{"compound": "Na7Fe3O10", "space_group": "C2", "method": "r2SCAN+U", "remark": "the magnetic order is undecided", "magnetic moment [μB/formula unit]": 0.00}
{"compound": "Zn2Ga4O7F", "space_group": "R3m", "method": "DFT-r2SCAN", "total spin moment per formula unit [μB]": 0.00}
{"compound": "Rb2CdZn2GeTe6", "space_group": "C2/c", "method": "DFT-r2SCAN", "net magnetic moment [μB/formula unit]": 0.00}
{"compound": "NaSbSe2", "space_group": "P-1", "method": "r2SCANh", "total spin moment per formula unit [μB]": 0.00}